Within r²SCAN, the (102) surface plane of Li3Ti3Ta5Co8Si8 (Amm2) (no spin) (remark: may be polar) is found to have a surface formation energy of 2.29 J/m2.
Within r²SCAN, La4CuIn (C2/c) is found to have a calculated band gap of 0.00 eV.